Calculated properties

We ran r2SCAN+rVV10 on SiSF2 (Pnna) (remark: has imaginary modes) and found that its frequency of the most unstable phonon mode is -26 cm^-1, its phonon cut-off frequency ν_max is 975 cm^-1 and its maximum ωLO(Γ) is 975 cm^-1.